Calculated properties

Calculations on CoAsS(010) (Pca21) with an AlInN2(100) (Pmc21) [wurtzite (11-20)] overlayer with r²SCAN+rVV10 yield a work of separation of 2.45 J m⁻², a closest atomic contact across the interface of 2.12 Å and an interface dipole of -0.18 eV.